Calculated properties

| compound | symmetry | case | theory | remark | result |
|---|---|---|---|---|---|
| La2SnPbO2 | P4mm | - | rev-vdW-DF2 | doubtful | density of states within about 0.4 eV of the Fermi level 0.320 states/eV per atom |
| SrRh2O6 | P-31m | O_i⁰ center, simulation box of 27 atoms | DFT (PBEsol) | - | density of states within about 0.4 eV of the Fermi level 0.697 states/eV per atom; spin polarisation near the Fermi level -1.41 %; net spin moment of the cell 5.164 μB; largest spin moment on one atom 0.697 μB |
| Hf2Ta2C3 | R3m | - | r2SCAN+SOC | doubtful: the average over energy may be far from the value at the Fermi level itself, and can even change the other way | density of states within about 0.4 eV of the Fermi level 0.374 states/eV per atom |
| Sc4NS | C2/m | Br_S center, 1/6 substitution | DFT-LDA | - | density of states within about 0.4 eV of the Fermi level 0.713 states/eV per atom |
| Co6Zn3Al2Ga | Cmmm | - | HSE12 | - | density of states within about 0.4 eV of the Fermi level 0.253 states/eV per atom |
| Sc3RhCo2 | I4/mmm | I4/mmm-ordered, unlike-pair fraction 67% | r2SCAN meta-GGA | doubtful: the cells may be in different spin or electronic states, so their differences needn't come from the stated change | density of states within about 0.4 eV of the Fermi level 0.394 states/eV per atom |
| HfTi2N3 | P4/nmm | Ti_Hf⁰ center, simulation box of 48 atoms | MS1 | - | density of states within about 0.4 eV of the Fermi level 0.387 states/eV per atom |
| Sn8PbGe | P4/m | - | HSEsol | doubtful | density of states within about 0.4 eV of the Fermi level 0.379 states/eV per atom |
| Ta2Si (ditantalum silicide) | I4/mcm | - | DFT (PBEsol) | - | density of states within about 0.4 eV of the Fermi level 0.594 states/eV per atom |
| SnAu2H8 | P-1 | uniaxial [100] strain of +1.6% | DFT-LDA | doubtful: the average over energy may be far from the value at the Fermi level itself, and can even change the other way | density of states within about 0.4 eV of the Fermi level 0.052 states/eV per atom |
| TiSi2 (titanium disilicide) | P3212 | Pb_Si center, 1/18 substitution | HSE06 hybrid DFT | - | density of states within about 0.4 eV of the Fermi level 0.318 states/eV per atom |
| La2Y2AlGa3 | P-4m2 | - | r2SCAN meta-GGA | - | density of states within about 0.4 eV of the Fermi level 0.454 states/eV per atom; energy of mixing from LaYAl2 and LaYGa2 in the Fm-3m structure 5.683 meV/atom |
| CoCu2Al3 | C2/m | - | HSE06 hybrid DFT | - | density of states within about 0.4 eV of the Fermi level 0.273 states/eV per atom |
| TaMoS4 | Pmma | - | DFT-LDA | - | density of states within about 0.4 eV of the Fermi level 0.493 states/eV per atom |
| Sb3AsBi12 | R3m | - | r2SCAN+rVV10 | doubtful | density of states within about 0.4 eV of the Fermi level 0.167 states/eV per atom |
| Mg2Sc3Pd3 | P63/mcm | - | r2SCAN meta-GGA | - | density of states within about 0.4 eV of the Fermi level 0.718 states/eV per atom |